Simulation summary

V3MnIr4 (Cmmm) by PBEsol => magnetic moment 0.61 μB/formula unit